{"formula": "monoclinic Ti₃NbB₄", "sg": "Cm, No. 8", "xc": "SevenNet-l3i5 (machine-learned potential)", "cell volume [Å³]": 173.9, "number of formula units Z": 2}
{"formula": "orthorhombic Sr₃InAs₃", "sg": "Pnma, No. 62", "xc": "r2SCAN+rVV10", "cell volume [Å³]": 818.4, "number of formula units Z": 4}
{"formula": "hcp Pd", "sg": "P63/mmc", "xc": "DFT (LDA)", "cell volume (2 atoms) [Å³]": 28.21, "volume per atom [Å³]": 14.11}
{"formula": "rhombohedral La₅Mg", "sg": "R32, No. 155", "xc": "DFT-r2SCAN", "cell volume (hexagonal axes, 18 atoms) [Å³]": 626.4}
{"formula": "Fr2Cs3NaH6", "sg": "Cm", "xc": "r2SCAN+SOC", "cell volume [Å³]": 708.9, "number of formula units Z": 2}
{"formula": "monoclinic Na₂Ni₃O₅", "sg": "C2/m, No. 12", "xc": "r2SCAN+U", "cell volume [Å³]": 191.6, "number of formula units Z": 2, "volume per atom [Å³]": 9.580}
{"formula": "MgBeMn2Te4", "sg": "R3m", "xc": "MACE-MPA-0 (machine-learned potential)", "remark": "not the ground state", "cell volume (hexagonal axes, Z = 3) [Å³]": 738.3}
{"formula": "trigonal Ta₂Nb₂CN", "sg": "P3m1, No. 156", "xc": "HSE12s+SOC", "cell volume (6 atoms) [Å³]": 81.09}
{"formula": "monoclinic Nb₈Ta₃W", "sg": "C2/m, No. 12", "xc": "TM", "cell volume [Å³]": 423.0, "number of formula units Z": 2}
{"formula": "tetragonal GdNpO₄", "sg": "P4/mmm, No. 123", "xc": "DFT-r2SCAN", "cell volume (6 atoms) [Å³]": 77.04, "volume per atom [Å³]": 12.84}
{"formula": "trigonal ScBP₂", "sg": "P3̄m1, No. 164", "xc": "MACE-MPA-0 (machine-learned potential)", "cell volume [Å³]": 120.4, "number of formula units Z": 2, "volume per atom [Å³]": 15.05}
{"formula": "trigonal ScInN₂", "sg": "P3m1, No. 156", "xc": "PET-OMat-S (machine-learned potential)", "cell volume [Å³]": 147.3, "number of atoms in the cell": 12, "volume per atom [Å³]": 12.27}
{"formula": "monoclinic LaRhGa₂", "sg": "P2₁/m, No. 11", "xc": "DFT-r2SCAN", "cell volume [Å³]": 160.6, "number of atoms in the cell": 8}
{"formula": "tetragonal Ta₃Nb₅", "sg": "P4/mmm, No. 123", "xc": "mBEEF", "cell volume [Å³]": 139.5, "number of formula units Z": 1, "volume per atom [Å³]": 17.44}
{"formula": "cubic Pd₃In", "sg": "Pm3̄m, No. 221", "xc": "DFT (LDA)", "cell volume (Z = 1) [Å³]": 60.73, "volume per atom [Å³]": 15.18}
{"formula": "TaNbMoPd", "sg": "F-43m", "xc": "MS2", "cell volume [Å³]": 262.4, "number of formula units Z": 4, "volume per atom [Å³]": 16.40}
{"formula": "trigonal InAl₃SbAs₃", "sg": "P3m1, No. 156", "xc": "MS-B86bl", "cell volume (8 atoms) [Å³]": 210.3, "volume per atom [Å³]": 26.29}
{"formula": "B1 yttrium(III) nitride", "xc": "DFT (LDA)", "cell volume [Å³]": 112.1, "number of formula units Z": 4}
{"formula": "ZrRhPdIn", "sg": "F-43m", "xc": "DFT-r2SCAN", "cell volume (16 atoms) [Å³]": 278.4}
{"formula": "orthorhombic La₆Zn₂In", "sg": "Immm, No. 71", "xc": "DFT-r2SCAN", "cell volume [Å³]": 1143, "number of atoms in the cell": 36}
{"formula": "tetragonal NdMn₂Ge₂", "sg": "I4/mmm, No. 139", "xc": "DFT-r2SCAN", "cell volume (Z = 2) [Å³]": 190.4, "volume per atom [Å³]": 19.04}
{"formula": "rhombohedral BiSbTe₃", "sg": "R3m, No. 160", "xc": "DFT (LDA)", "cell volume (hexagonal axes, 15 atoms) [Å³]": 486.1}
{"formula": "AlH3", "sg": "R-3c", "xc": "DFT-r2SCAN", "cell volume (hexagonal axes, 24 atoms) [Å³]": 200.2}
{"formula": "tetragonal Au₆In", "sg": "P4/mmm, No. 123", "xc": "DFT (LDA)", "cell volume (7 atoms) [Å³]": 130.1, "volume per atom [Å³]": 18.59}
{"formula": "MnP-type iridium monosilicide", "sg": "Pnma, No. 62", "xc": "DFT-PBEsol", "cell volume (Z = 4) [Å³]": 111.9, "volume per atom [Å³]": 13.99}
{"formula": "monoclinic WMo₂STe₅", "sg": "Cm, No. 8", "xc": "optB86b-vdW", "cell volume [Å³]": 440.6, "number of atoms in the cell": 18}
{"formula": "TlPdCrF6", "sg": "F-43m", "xc": "r2SCAN+U", "cell volume (Z = 4) [Å³]": 551.9}
{"formula": "Ba4In2Te2S5", "sg": "P4/mbm", "xc": "r2SCAN+rVV10", "cell volume (26 atoms) [Å³]": 773.5}
{"formula": "monoclinic sodium lanthanum oxide", "sg": "C2/c, No. 15", "xc": "DFT-r2SCAN", "cell volume (Z = 8) [Å³]": 524.2}
{"formula": "Ni8Bi2P", "sg": "Immm", "xc": "PET-OMat-S (machine-learned potential)", "cell volume [Å³]": 302.8, "number of formula units Z": 2}
{"formula": "NaGeBi", "sg": "P63mc", "xc": "DFT-PBEsol", "cell volume [Å³]": 175.0, "number of atoms in the cell": 6}
{"formula": "tetragonal HfZrCN", "sg": "P4/mmm, No. 123", "xc": "DFT-r2SCAN", "cell volume [Å³]": 49.20, "number of formula units Z": 1}